Calculated properties

Li4AsF (space group R-3m) by PET-MAD-S 1.6 (machine-learned potential) → cell volume (hexagonal axes) 238.3 Å³, number of formula units Z 3, volume per atom 13.24 Å³